DFT results

B3LYP predicts that AgIO<sub>3</sub> (space group Pca2<sub>1</sub>) has a formation enthalpy of -0.23 eV/atom. In the lab, it shows a formation enthalpy of -42.02 kcal/mol, or -0.3644 eV/atom (298 K). MACE-MPA-0 (machine-learned potential) predicts that Au3Cu (space group P4/mmm) has a formation enthalpy of -0.03 eV/atom. In experiments on Au3Cu (phase not stated), the formation enthalpy is -16.1 kJ/mol (298 K). r2SCAN gives Co<sub>3</sub>Al<sub>9</sub>Si (space group P6<sub>3</sub>/mmc) a formation enthalpy of -0.33 eV/atom. r2SCAN+rVV10 gives InV<sub>4</sub>Te<sub>8</sub> (space group F-43m) a formation enthalpy of -0.52 eV/atom. r2SCAN gives Ca<sub>4</sub>PtO<sub>6</sub> (space group R-3c) a formation enthalpy of -2.58 eV/atom. r2SCAN gives Pd<sub>3</sub>Se<sub>8</sub> (space group R-3) a formation enthalpy of -0.23 eV/atom. r2SCAN+SOC gives BaHfTe<sub>3</sub> (space group R-3c) (remark: doubtful: it includes the strain energy of another functional's geometry) a formation enthalpy of -1.34 eV/atom. r2SCAN+rVV10 predicts that Y<sub>2</sub>SbTe (space group R3m) has a formation enthalpy of -1.46 eV/atom. rev-vdW-DF2 gives Ti<sub>3</sub>TaZn<sub>2</sub> (space group P-3m1) (remark: doubtful: it includes the strain energy of another functional's geometry) a formation enthalpy of -0.08 eV/atom. r2SCAN gives Ca2IrAu3Ga4 (space group P-4m2) a formation enthalpy of -0.62 eV/atom. r2SCAN gives Pd<sub>8</sub>In<sub>2</sub>S (space group P4/mmm) a formation enthalpy of -0.45 eV/atom. HSE06 predicts that Na<sub>3</sub>LiGa<sub>4</sub>Si<sub>8</sub>O<sub>24</sub> (space group P2) has a formation enthalpy of -2.57 eV/atom. r2SCAN+U gives NiFeTi<sub>2</sub>O<sub>6</sub> (space group P1) a formation enthalpy of -2.54 eV/atom. r2SCAN gives CaGa2SiP4 (space group I-42m) a formation enthalpy of -0.51 eV/atom. r2SCAN gives Pr<sub>3</sub>Cu<sub>4</sub>Sn<sub>4</sub> (space group Immm) a formation enthalpy of -0.58 eV/atom. r2SCAN gives CaPt<sub>2</sub>Ge (space group Cmcm) a formation enthalpy of -0.82 eV/atom. r2SCAN predicts that PrScSiO5 (space group P-1) has a formation enthalpy of -3.53 eV/atom. MACE-MPA-0 (machine-learned potential) predicts that K<sub>2</sub>CdTiO<sub>4</sub> (space group I-4) (remark: doubtful: it relaxed to a cell whose proportions differ from the given one's by over 8%) has a formation enthalpy of -2.20 eV/atom. r2SCAN gives CrSi2-type TaGe<sub>2</sub> a formation enthalpy of -0.20 eV/atom. r2SCAN predicts that Pb<sub>2</sub>IrO<sub>4</sub> (space group I4/mmm) has a formation enthalpy of -0.94 eV/atom. r2SCAN predicts that UMn<sub>4</sub>P<sub>2</sub> (space group P4<sub>2</sub>/mnm) has a formation enthalpy of -0.65 eV/atom. PBEsol predicts that CaO2 (space group I4/mmm) has a formation enthalpy of -1.97 eV/atom. As measured, it has a formation enthalpy of -157.5 kcal/mol. r2SCAN predicts that gittinsite (CaZrSi<sub>2</sub>O<sub>7</sub>) has a formation enthalpy of -3.35 eV/atom. r2SCAN predicts that Ru<sub>15</sub>Zn<sub>2</sub>Al (space group C2/m) has a formation enthalpy of -0.02 eV/atom. r2SCAN predicts that Ta4NiGa (space group I422) has a formation enthalpy of -0.25 eV/atom. PBEsol+SOC predicts that TiRhSi (space group P6<sub>3</sub>/mmc) has a formation enthalpy of -0.92 eV/atom. r2SCAN gives Tl<sub>2</sub>Ca<sub>2</sub>O<sub>5</sub> (space group Cmc2<sub>1</sub>) a formation enthalpy of -1.89 eV/atom. r2SCAN+rVV10 predicts that K<sub>3</sub>Mg<sub>3</sub>Co<sub>5</sub>Ir<sub>4</sub>O<sub>24</sub> (space group P312) has a formation enthalpy of -1.37 eV/atom. r2SCAN+rVV10 gives Rb<sub>2</sub>CuCl<sub>4</sub> (space group Cmce) a formation enthalpy of -1.69 eV/atom. r2SCAN+rVV10 predicts that Pb<sub>2</sub>Se<sub>11</sub> (space group P1) has a formation enthalpy of -0.17 eV/atom. r2SCAN gives ReBe3 (space group Pm-3m) a formation enthalpy of -0.17 eV/atom. r2SCAN predicts that SnAs3 (space group Pmm2) has a formation enthalpy of 0.04 eV/atom.